Calculated properties

At the r2SCAN+rVV10 level, GeIrS4 (#12) shows a worst-axis resistivity scaling figure of merit ρ0 × λ of 45.9 ×10⁻¹⁶ Ω m².
At the DFT (r2SCAN) level, CaCu3Ga2 (#191) shows a worst-axis resistivity scaling figure of merit ρ0 × λ of 14.0 ×10⁻¹⁶ Ω m².